r²SCAN predicts that YCu2GaAl (space group Imm2, #44) has a per-atom electron population of the occupied Y(4d) states of 2.1, a mean energy of the filled yttrium 4d states measured from the Fermi level of -2.20 eV, a per-atom electron population of the occupied Cu(3d) states of 9.7, a mean energy of the filled copper 3d states measured from the Fermi level of -3.22 eV, a per-atom electron population of the occupied Ga(4s) states of 1.1 and a mean energy of the filled gallium 4s states measured from the Fermi level of -6.84 eV.
r2SCAN+rVV10 gives MnRhBi3 (space group Cmmm) a per-atom electron population of the occupied Bi(6p) states of 3.2 and a mean energy of the filled bismuth 6p states measured from the Fermi level of -3.03 eV.
r²SCAN predicts that Li2Pb3US6 (space group C2/m, #12) has a per-atom electron population of the occupied S(3p) states of 4.7 and a VBM-referenced center of mass of the occupied S 3p partial DOS of -2.82 eV.
r2SCAN+rVV10 gives C16H15NO5 (space group P21) a per-atom electron population of the occupied N(2p) states of 3.1 and a VBM-referenced center of mass of the occupied N 2p partial DOS of -5.63 eV.
r2SCAN+U predicts that CaFe3O5 (space group Cmcm, #63) has a per-atom electron population of the occupied Fe(3d) states of 5.8, a VBM-referenced center of mass of the occupied Fe 3d partial DOS of -5.53 eV, a per-atom electron population of the occupied O(2p) states of 5.2 and a VBM-referenced center of mass of the occupied O 2p partial DOS of -3.78 eV.
r²SCAN predicts that CaLaS2 (space group P4/mmm, #123) has a per-atom electron population of the occupied La(5d) states of 2.2, a per-atom electron population of the occupied La(4f) states of 0.2, a mean energy of the filled lanthanum 4f states measured from the Fermi level of -3.15 eV, a per-atom electron population of the occupied S(3p) states of 4.9 and a mean energy of the filled sulfur 3p states measured from the Fermi level of -4.66 eV.
r²SCAN gives Ni2NbSn (space group Fm-3m) a per-atom electron population of the occupied Ni(3d) states of 8.9, a mean energy of the filled nickel 3d states measured from the Fermi level of -2.40 eV, a per-atom electron population of the occupied Nb(4d) states of 4.4, a mean energy of the filled niobium 4d states measured from the Fermi level of -3.28 eV, a per-atom electron population of the occupied Sn(5s) states of 1.3 and a mean energy of the filled tin 5s states measured from the Fermi level of -9.39 eV.
r²SCAN predicts that defect stannite ZnGa2Se4 has a per-atom electron population of the occupied Zn(3d) states of 10, a VBM-referenced center of mass of the occupied Zn 3d partial DOS of -6.47 eV, a per-atom electron population of the occupied Ga(4s) states of 1.0, a VBM-referenced center of mass of the occupied Ga 4s partial DOS of -7.12 eV, a per-atom electron population of the occupied Ga(4p) states of 1.7 and a per-atom electron population of the occupied Se(4p) states of 4.6.
r²SCAN gives VO(AsO4) (space group Cc, #9) a per-atom electron population of the occupied O(2p) states of 4.8 and a VBM-referenced center of mass of the occupied O 2p partial DOS of -2.36 eV.
r2SCAN+rVV10 gives FrSnSb (space group P63mc) a per-atom electron population of the occupied Sb(5p) states of 3.6 and a VBM-referenced center of mass of the occupied Sb 5p partial DOS of -2.54 eV.
r²SCAN predicts that AgPt2Se4 (space group P2/m, #10) has a per-atom electron population of the occupied Ag(4d) states of 9.8, a VBM-referenced center of mass of the occupied Ag 4d partial DOS of -3.74 eV, a per-atom electron population of the occupied Pt(5d) states of 8.5, a VBM-referenced center of mass of the occupied Pt 5d partial DOS of -3.66 eV, a per-atom electron population of the occupied Se(4p) states of 4.4 and a VBM-referenced center of mass of the occupied Se 4p partial DOS of -3.50 eV.
r2SCAN+U predicts that Ba5Co5O13Cl (space group C2/m, #12) has a per-atom electron population of the occupied O(2p) states of 5.1 and a VBM-referenced center of mass of the occupied O 2p partial DOS of -3.08 eV.
r²SCAN predicts that Y8C3NSe4 (space group R-3m, #166) has a per-atom electron population of the occupied Y(4d) states of 1.7, a mean energy of the filled yttrium 4d states measured from the Fermi level of -3.08 eV, a per-atom electron population of the occupied C(2p) states of 3.4, a mean energy of the filled carbon 2p states measured from the Fermi level of -1.96 eV, a per-atom electron population of the occupied N(2p) states of 4.2 and a mean energy of the filled nitrogen 2p states measured from the Fermi level of -3.34 eV.
r2SCAN+rVV10 gives TlHgBr5 (space group C2/c, #15) a per-atom electron population of the occupied Tl(6s) states of 1.2, a VBM-referenced center of mass of the occupied Tl 6s partial DOS of -6.22 eV, a per-atom electron population of the occupied Tl(6p) states of 1.3, a per-atom electron population of the occupied Hg(5d) states of 10, a VBM-referenced center of mass of the occupied Hg 5d partial DOS of -5.74 eV and a per-atom electron population of the occupied Br(4p) states of 5.4.
r2SCAN+rVV10 predicts that RbSO2Br (space group Pmmn, #59) has a per-atom electron population of the occupied Rb(4p) states of 6.0, a VBM-referenced center of mass of the occupied Rb 4p partial DOS of -9.50 eV, a per-atom electron population of the occupied S(3p) states of 2.3, a VBM-referenced center of mass of the occupied S 3p partial DOS of -6.07 eV, a per-atom electron population of the occupied Br(4p) states of 5.5 and a VBM-referenced center of mass of the occupied Br 4p partial DOS of -1.44 eV.
r2SCAN+rVV10 gives Fr3MnH5 (space group I4/mcm, #140) a per-atom electron population of the occupied Mn(3d) states of 5.3, a VBM-referenced center of mass of the occupied Mn 3d partial DOS of -2.71 eV, a per-atom electron population of the occupied H(1s) states of 1.6 and a VBM-referenced center of mass of the occupied H 1s partial DOS of -2.16 eV.
r²SCAN gives Ni6CuZn5 (space group Immm) a per-atom electron population of the occupied Ni(3d) states of 9.1, a mean energy of the filled nickel 3d states measured from the Fermi level of -1.65 eV, a per-atom electron population of the occupied Cu(3d) states of 9.8, a mean energy of the filled copper 3d states measured from the Fermi level of -2.93 eV, a per-atom electron population of the occupied Zn(3d) states of 10 and a mean energy of the filled zinc 3d states measured from the Fermi level of -7.35 eV.
r²SCAN predicts that SrRuO3 (space group I4/mcm) has a per-atom electron population of the occupied Ru(4d) states of 5.9, a mean energy of the filled ruthenium 4d states measured from the Fermi level of -4.20 eV, a per-atom electron population of the occupied O(2p) states of 5.0 and a mean energy of the filled oxygen 2p states measured from the Fermi level of -4.49 eV.
r²SCAN gives Cu2GeF6 (space group P42/mnm, #136) a per-atom electron population of the occupied Cu(3d) states of 9.9, a mean energy of the filled copper 3d states measured from the Fermi level of -0.48 eV, a per-atom electron population of the occupied Ge(4s) states of 0.5, a mean energy of the filled germanium 4s states measured from the Fermi level of -11.82 eV, a per-atom electron population of the occupied Ge(4p) states of 0.7 and a mean energy of the filled germanium 4p states measured from the Fermi level of -9.05 eV.
r²SCAN predicts that Cr3MnAl2 (space group P4mm, #99) has a per-atom electron population of the occupied Cr(3d) states of 5.1, a mean energy of the filled chromium 3d states measured from the Fermi level of -2.67 eV, a per-atom electron population of the occupied Mn(3d) states of 5.7, a mean energy of the filled manganese 3d states measured from the Fermi level of -3.36 eV, a per-atom electron population of the occupied Al(3p) states of 2.5 and a mean energy of the filled aluminum 3p states measured from the Fermi level of -3.87 eV.
r2SCAN+U predicts that Bi2MgMnO6 (space group R3, #146) has a per-atom electron population of the occupied O(2p) states of 5.1 and a VBM-referenced center of mass of the occupied O 2p partial DOS of -2.70 eV.
r²SCAN predicts that BaIrGa (space group P63/mmc, #194) has a per-atom electron population of the occupied Ga(4p) states of 2.3 and a mean energy of the filled gallium 4p states measured from the Fermi level of -2.83 eV.
r²SCAN predicts that InV6Se8 (space group P-1, #2) has a per-atom electron population of the occupied In(5s) states of 1.8, a VBM-referenced center of mass of the occupied In 5s partial DOS of -4.10 eV, a per-atom electron population of the occupied In(5p) states of 1.0, a per-atom electron population of the occupied V(3d) states of 3.8, a VBM-referenced center of mass of the occupied V 3d partial DOS of -1.70 eV and a per-atom electron population of the occupied Se(4p) states of 4.7.
r²SCAN predicts that LaNb3O9 (space group C2) has a per-atom electron population of the occupied O(2p) states of 4.8 and a VBM-referenced center of mass of the occupied O 2p partial DOS of -2.34 eV.